Calculated properties

When Nb2Se3 (P3m1) is calculated with r2SCAN+rVV10, the ε_2 at 3 eV excluding the intraband (Drude) term is 16 and the ε_2 at 5 eV excluding the intraband (Drude) term is 12.
When CaAs2O6 (P63/mcm) is calculated with r2SCAN, the E_above_hull is 6 meV atom⁻¹, the cohesive energy is 4.69 eV atom⁻¹ and the D_calc is 4.57 g/cm^3.
We ran AM05 on a neutral W-site vacancy (site 1 of 3) in monoclinic MoW3O8 (Cm, monoclinic) (pure-element reservoirs, 36-atom supercell) (remark: doubtful: it includes the strain energy of another functional's geometry) and found that its E_f is 0.8 eV.
When tetragonal Cu2ScLuO2S2 (P4mm, tetragonal) is calculated with PBEsol+U+D3(BJ)-ATM, the min. optical phonon freq. at Γ (imag. as negative) is 54.11 cm^-1, the mean electronic dielectric constant ε_∞ is 7.541 and the zero-frequency electronic refractive index (directional average) is 2.746.
We ran r2SCAN on monoclinic In3Au4Ag2 (C2/m, monoclinic) and found that its average Bader volume per Ag atom is 19.1 Å³, its average Bader volume per Au atom is 22.2 Å³ and its average Bader volume per In atom is 17.7 Å³.
We ran r2SCAN on an orthorhombic TiCo3O8(001) slab (Immm, orthorhombic) and found that its work function Φ is 7.3 eV.
We ran r2SCAN on the (100) surface of Ti3MoN2 (C2/m) (8.5 Å film) and found that its work function Φ is 3.3 eV.
We ran phonons at Γ and the response to a field (r2SCAN+rVV10) on orthorhombic AlYLa2Te6 (Cmc21, orthorhombic) (temperature: 900, bands: hse06, carriers: holes, doping: 19) and found that its relative permittivity ε_r (static, AMSET input) is 13.8 and its effective POP energy is 21 meV.